First-principles data

Cu4 Te3 Tl1 [P4/mmm] by r2SCAN => unit cell volume 182.5 Å³, number of formula units Z 1
O1 Zr2 [Pnnm] by PBEsol => conventional cell volume 92.64 Å³, number of atoms in the cell 6, volume per atom 15.44 Å³
Cu3 Hf2 Sc1 [P4/mmm] by PBEsol => unit cell volume (6 atoms) 98.43 Å³
YCr2GeSi [I4mm] by HSE12s (remark: not the ground state; doubtful) => cell volume V (10 atoms) 184.3 Å³
Ru6 Si1 [P2<sub>1</sub>/m] by r2SCAN => cell volume 186.5 Å³, number of formula units Z 2, volume per atom 13.32 Å³
Ba1 O9 Ti4 [Pmmn] by PBE+D3 => unit-cell volume 349.7 Å³, number of atoms in the cell 28, volume per atom 12.49 Å³
Cu2 Ge2 Nd1 [I4/mmm] by HSE06 => volume of the conventional unit cell (10 atoms) 175.6 Å³
Na1 O6 Sc1 Ta2 [Fm-3m] by PBEsol => cell volume V (40 atoms) 494.0 Å³
Ca2 P1 Pt6 [C2/m] by r2SCAN => conventional cell volume (18 atoms) 313.6 Å³, volume per atom 17.42 Å³
In1 N4 Sc3 [I4/mmm] by PBEsol => cell volume (16 atoms) 184.0 Å³
Hf1 Ru1 Te1 [F-43m] by r2SCAN => unit-cell volume (Z = 4) 245.5 Å³, volume per atom 20.46 Å³
Li1 Sb1 Se2 [Cmme] by PBE => cell volume V (Z = 8) 755.0 Å³, volume per atom 23.59 Å³
Cu2 La4 O9 [Pbcn] by r2SCAN+U => cell volume V 887.4 Å³, number of atoms in the cell 60
Ge2 Hf1 Si2 Ti1 [F222] by PBE => unit-cell volume 387.8 Å³, number of formula units Z 4
As1 U1 [Pm-3m] by MACE-MPA-0 (machine-learned potential) => volume of the unit cell 42.55 Å³, number of formula units Z 1
Cr3 O7 Pb1 Tb1 [Cmm2] by PBE+U => unit cell volume 685.4 Å³, number of atoms in the cell 48, volume per atom 14.28 Å³
Nb2TiAlC2 [P63mc] by PBEsol => cell volume 156.3 Å³, number of atoms in the cell 12
monoclinic WO2 [P21/c] by r2SCAN+U => conventional cell volume 137.0 Å³, number of atoms in the cell 12, volume per atom 11.42 Å³
As2 Se5 Ti1 [C2] by vdW-DF-cx => unit cell volume 376.3 Å³, number of formula units Z 2
Hf1 N5 Y4 [C2/m] by r2SCAN => unit cell volume 277.6 Å³, number of formula units Z 2, volume per atom 13.88 Å³
Al3 As2 Ga1 P1 Sb1 [P1] by GFN1-xTB (tight binding) => unit cell volume (8 atoms) 183.0 Å³
GaAl2PAs2 [C2/m] by r2SCAN => conventional cell volume (Z = 2) 212.7 Å³
Al1 Li2 O4 Sc1 [P-3m1] by revPBE => unit cell volume 93.60 Å³, number of atoms in the cell 8, volume per atom 11.70 Å³
Nb6FeSb2 [P-62m] by PBEsol => unit cell volume 159.6 Å³, number of formula units Z 1
Ru1 V2 [Cmcm] by PBEsol => unit cell volume (Z = 4) 156.4 Å³
CsCaHClF [Pmmm] by PBEsol => cell volume V 116.8 Å³, number of formula units Z 1
Ge4 K1 Y1 [P-3m1] by r2SCAN => volume of the unit cell (Z = 1) 148.3 Å³
K3VO4 [I-42m] by r2SCAN+SOC => unit cell volume 321.6 Å³, number of atoms in the cell 16, volume per atom 20.10 Å³
MoAlB MAB phase by PBEsol => unit cell volume 137.6 Å³, number of formula units Z 4
Ba1 Mn1 Sb2 [I4/mmm] by r2SCAN+rVV10 => volume of the unit cell 487.2 Å³, number of atoms in the cell 16
C4 Nb1 Ta3 [Pm-3m] by PET-OMAD-S (machine-learned potential) => cell volume 87.68 Å³, number of atoms in the cell 8
Cs2NaTiCl6 [Fm-3m] by r2SCAN => volume of the conventional unit cell 1126 Å³, number of formula units Z 4, volume per atom 28.15 Å³